## TlSrIO₆ (P-6c2)
DFT (r2SCAN) results
total magnetization: 0.00 μB per formula unit